DFT results

Calculations on ordered Hf0.5Zr0.5S2 (C2/m) (absolute temperature 300 K) with r²SCAN+rVV10 yield a median heat-carrier speed in the most thermally conductive direction of 3.0 km s⁻¹ and a median relaxation time of heat-carrying phonons along the highest-κ direction of 19 ps. With r2SCAN, we obtain for V4W2Al3 (P-1) an elastic stiffness constant C45 of 22.1 GPa, an elastic stiffness constant C46 of 33.5 GPa and an elastic stiffness constant C56 of 6.0 GPa. Calculations on an O_i center in ordered Hf0.5Zr0.5O2 (Cmmm) (Δμ at the growth limit of lowest defect ΔH_f) with r²SCAN with HSE06 band edges yield a formation energy with the Fermi level at midgap of 1.44 eV. With r²SCAN+rVV10 with HSE06 band edges, we obtain for a Zn_Sn center in BaZnSnS4 (Fdd2) (16b site (0.07, 0.38, 0.29)) (remark: further charges may be stable) an unpaired-spin count for q = +2 of 0.00, an unpaired-spin count for q = 0 of 0.00, an unpaired-spin count for q = -1 of 1 and an unpaired-spin count for q = -2 of 0.00. Calculations on a V_Se center in Cd4TeSeS2 (I-42m) with DD-RSH-CAM (remark: further charges may be stable) yield a transition level (2+/0) above E_v of 1.28 eV and a transition level (2+/0) below E_c of 0.75 eV. With r²SCAN+U+rVV10, we obtain for RbTiI3 (C2/m) a Weiss temperature of 48 K. With Boltzmann equation in r²SCAN+rVV10, we obtain for ordered SnSe0.75S0.25 (Pm) (temperature: 300) an average lattice thermal conductivity at 300 K from the Boltzmann transport equation with r2SCAN of 1.63 W/m-K, a smallest principal value of the lattice thermal conductivity tensor at 300 K from the Boltzmann transport equation with r²SCAN of 0.82 W/m-K, a lattice thermal conductivity anisotropy ratio κ_max/κ_min at 300 K (BTE, r2SCAN) of 3.47, a mean fractional phonon linewidth at T = 300 K from r²SCAN Boltzmann transport calculations of 1.87 % and a fraction of the phonon thermal conductivity carried by interband tunneling at 300 K (r2SCAN BTE) of 5.12 %. Calculations on Sc4Pd4Pt5 (I4/m) with r2SCAN yield an average volume per atom of 16.3 A^3/atom.